Simulation summary

Na2TaSbO6 (P21/m) by G₀W₀@r²SCAN -> offset of the lowest direct bandgap above the fundamental bandgap in one-shot GW before excitonic corrections 0.04 eV
Li2BaSnS4 (I-42m) by G₀W₀@r²SCAN -> offset of the lowest direct bandgap above the fundamental bandgap in one-shot GW before excitonic corrections 0.00 eV
W2PSe4Cl3 (R3) by G₀W₀@r²SCAN -> offset of the lowest direct bandgap above the fundamental bandgap in one-shot GW before excitonic corrections 0.00 eV
ZnC4O4 (C2/m) by G₀W₀@r²SCAN -> offset of the lowest direct bandgap above the fundamental bandgap in one-shot GW before excitonic corrections 0.62 eV